First-principles data

Calculations on WIrP (Pnma, No. 62) with DFT-r2SCAN yield an unscreened plasma frequency of 1.29 eV, an RMS Fermi velocity of 2.51 ×10⁵ m/s, a ρλ of 80.3 ×10⁻¹⁶ Ω m², a smallest principal plasma frequency of 1.00 eV, a ħω_p (max) of 1.62 eV and a ρ0λ along the best axis of 52.7 ×10⁻¹⁶ Ω m². With DFT-r2SCAN, we obtain for Nb4Fe5Ge3 (C2/m) a cell volume per atom of 14.2 Å³ per atom. With DFT-HSE06, we obtain for ZrAtBr₂ (Ama2, No. 40) a calculated energy band gap of 0.65 eV. Calculations on Ba3V2O7 (I4/mmm) with r2SCAN+U (remark: has imaginary modes; without LO-TO splitting) yield a top zone-centre optical mode of 652 cm^-1. Calculations on Sr₃BeN₂O (P4/mmm, No. 123) with DFT (LDA) yield a calculated energy band gap of 0.95 eV. With DFT-r2SCAN, we obtain for L12 NbCo₃ (Pm-3m, No. 221) an unscreened plasma frequency of 4.32 eV, an RMS Fermi velocity of 3.57 ×10⁵ m/s, a ρλ of 11.0 ×10⁻¹⁶ Ω m² and a spin polarisation of the current of -38 %. With r2SCAN+rVV10, from the Fermi surface, we obtain for niobium dioxide (NbO₂) (P2₁/c, No. 14) a mean plasma energy ħω_p of 2.53 eV. Calculations on Ga3AlSb2As2 (Amm2) with DFT-r2SCAN yield an average nearest-neighbor distance around As (CN = 4) of 2.501 angstrom. With DFT-r2SCAN, we obtain for Zr₄NbC₅ (I4/mmm, No. 139) a Zr-projected ⟨ωph⟩ of 221 cm^-1, a Nb-projected ⟨ωph⟩ of 168 cm^-1 and a C-projected ⟨ωph⟩ of 533 cm^-1. With DFT-r2SCAN, we obtain for the crystalline VW–HfO₂ interface, with 4.5 O/nm² at the interface (remark: a learned potential made the glass) a vacuum WF of the gate electrode with the dielectric removed of 5.361 eV and a work of adhesion Wad for rigid separation of 3.386 J m-2. With DFT-r2SCAN, we obtain for the (231) face of WNi₄ (I4/m, No. 87) (NM calculation) a workfunction of 4.84 eV. Calculations on ErNi₂ScO₅ (P2/c, No. 13) with DFT-HSE06 (remark: 4f moments left out) yield a net spin moment of 0.00 μB/atom.